DFT results

[MACE-MPA-0 (machine-learned potential)] Al2ScGaO6 in P21/c, monoclinic: unit cell volume = 201.3 Å³, number of atoms in the cell = 20
[r2SCAN] Zn4CdLi3Pd4Ba4 in R3m, rhombohedral: cell volume V (hexagonal axes) = 1201 Å³, number of formula units Z = 3, volume per atom = 25.03 Å³
[PBE] Sc2BN3 in P63mc: unit-cell volume = 144.1 Å³, number of atoms in the cell = 12, volume per atom = 12.01 Å³
[r2SCAN] CuNaCs2F6 in Fm-3m, cubic: cell volume V (Z = 4) = 648.0 Å³
[r2SCAN] MoW3Ta2C6 in Cm, monoclinic: unit cell volume = 257.9 Å³, number of formula units Z = 2
[PBE] Cs2KAgF6 in Fm-3m: volume of the unit cell = 831.6 Å³, number of atoms in the cell = 40
[MACE-MPA-0 (machine-learned potential)] Fe6SnGe in P4/mmm: unit cell volume (8 atoms) = 104.1 Å³, volume per atom = 13.01 Å³
[HSE06] TaBa2O3N in Immm, orthorhombic: conventional cell volume = 225.7 Å³, number of formula units Z = 2
[PBE] Nb2SnMgO8 in Amm2, orthorhombic: unit cell volume = 340.4 Å³, number of formula units Z = 2
[PET-OMat-S (machine-learned potential)] CdCaK2P2 in P-4m2, tetragonal: unit cell volume (6 atoms) = 170.2 Å³
[r²SCAN+rVV10] SrNiSnN in P4/nmm: unit cell volume = 145.4 Å³, number of atoms in the cell = 8, volume per atom = 18.18 Å³
[r2SCAN] BaSnSi3O9 in P-6c2: conventional cell volume (28 atoms) = 390.6 Å³, volume per atom = 13.95 Å³